Al₂Ge₂O₇ (C2/c) was studied in PBE, where its conventional cell volume (44 atoms) equals 525.0 Å³. Within PBEsol, NiCoRu₂Y₈ (P422) is found to have a conventional cell volume (Z = 1) of 276.4 Å³. Within PBEsol, β-beryllium iodide is found to have a conventional cell volume of 3247 Å³ and a number of formula units Z of 32. Within optPBE-vdW, Ni₄Ti₂ZrHfSi₄ (Cm) is found to have a conventional cell volume of 358.6 Å³ and a number of formula units Z of 2. Within PBE, B2NAs (P3m1) is found to have a conventional cell volume of 40.06 Å³ and a number of atoms in the cell of 4. Zn3SiGe2P6 (C2) was studied in r²SCAN, where its conventional cell volume (Z = 2) equals 468.5 Å³ and its volume per atom equals 19.52 Å³. Within PBEsol, W₃B₂ (Immm) is found to have a conventional cell volume of 115.5 Å³ and a number of atoms in the cell of 10. PbCo₄Sc₅ (P4/mmm) was studied in SevenNet-l3i5 (machine-learned potential), where its conventional cell volume equals 172.5 Å³ and its number of atoms in the cell equals 10. Ni₁₃Ca₇ (Pmna) was studied in r²SCAN, where its conventional cell volume equals 1258 Å³ and its number of atoms in the cell equals 80. Within r²SCAN+rVV10, Cu₆Ca₂P₅ (I4/mmm) is found to have a conventional cell volume of 384.8 Å³ and a number of formula units Z of 2. Na₂AsPS₄ (P1) was studied in LDA, where its conventional cell volume equals 168.4 Å³ and its number of atoms in the cell equals 8. Ba₂FeNbO₆ (barium iron niobate) (P4/mmm) was studied in r²SCAN (remark: not the ground state), where its conventional cell volume equals 134.4 Å³ and its number of formula units Z equals 1.